DFT results

When SiCH2Cl3 (P21/c) is calculated with HSE, the computed band gap is 6.89 eV.

We ran HSE on Y3GaSi3 (Imm2) and found that its computed band gap is 0.00 eV.

We ran revM06 on Ca4BiS2Br (I4/mmm) and found that its computed band gap is 3.35 eV.

When V2FeRuAs2 (Pm) is calculated with HSE, the computed band gap is 1.22 eV.

We ran B3LYP on tetrahydroxydiboron (P2_1/c) (remark: it relaxed far from the starting structure) and found that its computed band gap is 7.00 eV.

We ran HSE on NaTiBO4 (I-4) and found that its computed band gap is 5.90 eV.

In the lab, CaTiO3 (Pnma) shows a band gap of 3.62 eV. When CaTiO3 (Imma) is calculated with HSE, the computed band gap is 3.75 eV.

When Ra2ZnSeO6 (Fm-3m) (in the unit cell of Ra2ZnTeO6) is calculated with HISS (remark: doubtful), the computed band gap is 1.81 eV.

When Ba2CePuO6 (P2_1/c) is calculated with HSE, the computed band gap is 3.00 eV.

When CuAsS (P-3m1) (in the unit cell of CuAsSe) is calculated with optB86b-vdW, the computed band gap is 0.00 eV.

We ran HSE on DyHS (P4/nmm) (remark: 4f levels left out) and found that its computed band gap is 0.81 eV.

When CaPtTe2Cl2 (P-3m1) is calculated with HSE, the computed band gap is 1.26 eV.

We ran HISS on Sc3Y2GaN6 (P3m1) and found that its computed band gap is 2.82 eV.

As measured, unstrained AgAlO2 (β, cristobalite type) has a band gap of 2.95 eV. We ran LDA (VWN) on silver aluminate (P6_3/mmc) ((0001) biaxial strain, ε = +1%) and found that its computed band gap is 1.51 eV.

We ran GGA-PBEsol on W2SnP (P4mm) and found that its computed band gap is 0.00 eV.

When MgHgS2 (P-4m2) is calculated with DD-r2SCANH with spin-orbit coupling, the computed band gap is 2.51 eV.